When In2Pt9Zr [P4/mmm] is calculated with r2SCAN, the unit cell volume (12 atoms) is 194.4 Å³ and the volume per atom is 16.20 Å³.
We ran LDA on HfTiWSn [P4mm] and found that its unit cell volume is 70.96 Å³, its number of atoms in the cell is 4 and its volume per atom is 17.74 Å³.
When Ag2PSe [R-3m] is calculated with MACE-MPA-0 (machine-learned potential), the unit cell volume (hexagonal axes, 12 atoms) is 231.7 Å³ and the volume per atom is 19.31 Å³.
When LaPt2Si2 [P4/nmm] is calculated with r2SCAN, the unit cell volume is 183.0 Å³ and the number of formula units Z is 2.
We ran PBE on ordered Mg0.375Zn0.625O [Cm] and found that its unit cell volume (32 atoms) is 412.1 Å³.
We ran r2SCAN on Al4IrRh3 [Im-3m] and found that its unit cell volume is 212.2 Å³ and its number of formula units Z is 2.
When CsCl-type MnZn is calculated with PBEsol, the unit cell volume (Z = 1) is 26.04 Å³.
We ran r²SCAN+U on Au3Cs5Ni2O10 [P1] and found that its unit cell volume is 492.2 Å³ and its number of atoms in the cell is 20.
We ran r2SCAN on O3Sr2Zn [P42/mcm] and found that its unit cell volume is 203.5 Å³ and its number of atoms in the cell is 12.
We ran r2SCAN on Ga2IrTi5 [I4/mmm] and found that its unit cell volume (Z = 2) is 247.6 Å³ and its volume per atom is 15.47 Å³.
When InGa2BP4 [Pm] is calculated with GFN1-xTB (tight binding), the unit cell volume (Z = 1) is 162.9 Å³ and the volume per atom is 20.37 Å³.
When MgCdTe2 [C2/m] is calculated with MACE-MPA-0 (machine-learned potential), the unit cell volume is 448.6 Å³ and the number of formula units Z is 4.
When Pd3Pt3W2 [C222] is calculated with MACE-MPA-0 (machine-learned potential), the unit cell volume is 245.4 Å³ and the number of formula units Z is 2.
When AgTa [Pm-3m] is calculated with SCAN, the unit cell volume is 34.46 Å³ and the number of formula units Z is 1.
When KLiMgO2 [C2/m] is calculated with PBEsol, the unit cell volume (Z = 4) is 258.1 Å³.
When BrCs2I5Mn [I4mm] is calculated with MS-PBEl, the unit cell volume (18 atoms) is 854.7 Å³.
We ran r²SCAN+U on F6FeGe [P-1] and found that its unit cell volume is 97.60 Å³ and its number of atoms in the cell is 8.
We ran r2SCAN on Al2Au2Ce [P4/nmm] and found that its unit cell volume (Z = 2) is 204.0 Å³.
We ran PBEsol on TaTi [I41/amd] and found that its unit cell volume is 272.7 Å³ and its number of atoms in the cell is 16.
When AsBaCaH [P63mc] is calculated with PBEsol+D3, the unit cell volume (Z = 2) is 213.2 Å³.
We ran PBE on BGa2InN4 [P3m1] and found that its unit cell volume is 91.87 Å³ and its number of formula units Z is 1.
We ran LDA on LaPt2Zn [P4/mmm] and found that its unit cell volume is 72.28 Å³ and its number of formula units Z is 1.
We ran r2SCAN on AlC3Nb4 MAX phase and found that its unit cell volume (Z = 2) is 207.5 Å³.
We ran r²SCAN+rVV10 on Li2P2S6 [P21/c] and found that its unit cell volume is 407.6 Å³, its number of formula units Z is 2 and its volume per atom is 20.38 Å³.
We ran HSE06 on scrutinyite-type O2Sn and found that its unit cell volume is 141.5 Å³ and its number of atoms in the cell is 12.
We ran PBEsol on PbTiO3 [Imma] and found that its unit cell volume (Z = 4) is 260.6 Å³.
When AlO6Sr2Ta [P4/mmm] is calculated with PET-OMat-S (machine-learned potential), the unit cell volume (Z = 1) is 123.6 Å³ and the volume per atom is 12.36 Å³.
When Hf3S4 [Cmmm] is calculated with r2SCAN, the unit cell volume (14 atoms) is 264.7 Å³ and the volume per atom is 18.91 Å³.
We ran PBEsol on WP2 [C2/m] and found that its unit cell volume (Z = 4) is 173.3 Å³ and its volume per atom is 14.44 Å³.
When ordered AlSiTe0.5S0.5 [P2/m] is calculated with rVV10, the unit cell volume (12 atoms) is 299.1 Å³ and the volume per atom is 24.92 Å³.
When Mo3ReSe8 [P-6m2] is calculated with rVV10, the unit cell volume is 255.3 Å³ and the number of atoms in the cell is 12.
We ran r2SCAN on O6SbSr2Y [Fm-3m] and found that its unit cell volume is 573.2 Å³, its number of formula units Z is 4 and its volume per atom is 14.33 Å³.